Calculated properties

With r²SCAN, we obtain for B2 CuPd in Pm-3m, #221 (+2% strain along [110], no Poisson relaxation) a lowest optical phonon at the zone centre (negative if imaginary) of 195.2 cm⁻¹.
Calculations on orthorhombic BaCuScS3 (barium copper scandium sulfide) in Cmcm, #63 with r²SCAN yield a density of 4.43 g/cm³, an energy above competing phases of -75 meV/atom and a cohesive energy of 5.03 eV/atom.
Calculations on hexagonal Be (beryllium) in P6_3/mmc, #194 (under 5 GPa pressure) with MACE-MPA-0 (machine-learned potential) yield a lowest optical phonon at the zone centre (negative if imaginary) of 495.8 cm⁻¹.
Calculations on yavapaiite-type BaMoO8P2 with r²SCAN yield a density of 4.12 g/cm³, an energy above competing phases of -15 meV/atom and a cohesive energy of 5.69 eV/atom.
With PET-OMat-S+D3(BJ) (machine-learned potential), we obtain for a two-dimensional (2D) nanosheet of trigonal WSeS (tungsten sulfoselenide) in P-3m1, #164 (5L) a cleavage energy of 0.57 J/m².
Calculations on delafossite copper indium oxide with GGA-PBEsol yield a shear modulus (Hill average) of 36.55 GPa, a Young's modulus (Hill average) of 100.6 GPa, an elastic constant C11 of 178.5 GPa, an elastic constant C12 of 79.58 GPa and an elastic constant C13 of 108.9 GPa.
Calculations on Sr2PbMoO6 in Cmc21 with HSE yield a computed band gap of 2.69 eV.
With r²SCAN, we obtain for CsVF6 in R-3 a change of the mean refractive index with pressure of 39.92 10⁻³ per GPa, a largest acousto-optic figure of merit for longitudinal sound of 36.45 10⁻¹⁵ s³/kg and a largest Brillouin figure n⁷p²/ρv of 283.9 10⁻⁹ m² s/kg.